[r²SCAN+rVV10] cubic SrMg(100)/orthorhombic MoO3(100) junction: shortest interatomic distance across the interface = 1.91 angstrom, interface dipole = -3.68 eV
[PBEsol] Ni4ScSi(131) slab [Cmmm], spin polarization neglected: electron work function = 4.52 eV
[dielectric-dependent PBE0] amorphous Hf2Nb2O9/GaN interface (remark: a learned potential made the glass): calculated E_g of the dielectric = 5.485 eV
[PBEsol] AgBaGaMg2 [I4mm] (remark: doubtful: it relaxed to a cell whose proportions differ from the given one's by over 8%): softest optical mode frequency at q = 0 (negative if unstable) = 85.64 cm-1